According to r2SCAN with HSE06 band edges, W on Ta's site in TbTaO4 (C2/c) (remark: further charges may be stable) has a number of unpaired electrons in the +1 charge state of 0.00, a number of unpaired electrons in the 0 charge state of 1, a number of unpaired electrons in the -1 charge state of 2 and a number of unpaired electrons in the -3 charge state of 0.00.